According to PET-MAD-S 1.6+D3(BJ) (machine-learned potential), GaAl2P2Sb (I-4m2) (-3.6% uniaxial strain along [001], other dimensions held) has a total energy per atom referenced to zero strain of 10.37 meV per atom and a uniaxial normal stress (compression negative) of -4.085 GPa.